Simulation summary

compound, space group, functional, theoretical smallest valence-to-conduction band gap at the same k-point [eV]
Sn₂O₃ (tin sesquioxide), C2/m, rVV10, 1.606